crystal; symmetry; case; theory; result
Ca10(PO4)6S; P-3; -; r2SCAN; "elastic stiffness C11 139 GPa; elastic stiffness C12 47.8 GPa; elastic stiffness C13 67.3 GPa; elastic stiffness C33 176 GPa; elastic stiffness C44 48.8 GPa; elastic stiffness C14 -1.1 GPa"
hafnium nickel aluminum silicide (Hf3NiAl3Si2); P-62m; -; r2SCAN; V/N 16 Å3/atom
BaY2ZnO5; Pnma; electrons; r2SCAN + spin-orbit coupling; "600 K Seebeck coefficient when doped to 1e+18 carriers per cubic centimeter -648 μV K⁻¹; 600 K Seebeck coefficient when doped to 1e+19 carriers per cubic centimeter -450 μV K⁻¹; 600 K Seebeck coefficient when doped to 1e+20 carriers per cubic centimeter -256 μV K⁻¹; 600 K Seebeck coefficient when doped to 1e+21 carriers per cubic centimeter -79 μV K⁻¹"
barium rhodium iridium germanide (Ba2RhIrGe2); P-4m2; -; r2SCAN+rVV10; compression modulus 33 GPa
C10H18Cl4CuN4; P-1; -; r2SCAN+rVV10; "average atomic basin volume of nitrogen from Bader analysis 13.3 Å^3; average atomic basin volume of hydrogen from Bader analysis 5.6 Å^3; average atomic basin volume of copper from Bader analysis 13.0 Å^3; average atomic basin volume of carbon from Bader analysis 9.4 Å^3; average atomic basin volume of chlorine from Bader analysis 32.3 Å^3"
silver nickel chloride (Ag2NiCl4); Cmmm; -; HSE06; calculated electronic band gap 2.9 eV
ordered CaSn0.5Si0.5O2Br; P-1; -; r2SCAN+rVV10; "crystal density 3.75 g/cm³; decomposition energy ΔE_d (compound minus competing phases) 25 meV per atom; crystal binding energy relative to isolated atoms 5.33 eV per atom"
SrIn2(P2O7)2; C2/c; -; r2SCAN; "nearest-neighbour bond length d(P–O) 1.49 Å; nearest-neighbour bond length d(In–O) 2.11 Å; nearest-neighbour bond length d(Sr–O) 2.66 Å"
Zn3(BO3)2; C2/c; -; r2SCAN; "Fröhlich α (electrons) 2.11; E_b (electron polaron) 127 meV; polaron effective mass m*_p (electron) 0.66 m_0; valence-band Fröhlich constant 8.44; average longitudinal optical (LO) phonon energy 58 meV"
SrFe2O4; P21/m; -; r2SCAN+U; "root-mean-square displacement of Sr along one axis at 0 K 0.038 Å; root-mean-square displacement of Fe along one axis at 0 K 0.039 Å; root-mean-square displacement of O along one axis at 0 K 0.054 Å"
intermetallic LaScNi2Sn2; P-3m1; at 1 GPa; OFR2; V/N 20 Å3/atom
Rb2SnTeS2; C2/m; -; r2SCAN + spin-orbit coupling; "valence-band spin splitting Δ_v 0.00 meV; α (VB spin splitting) 0.00 eV Å; conduction band spin-splitting energy 0.00 meV; spin-splitting coefficient α for conduction electrons 0.00 eV Å"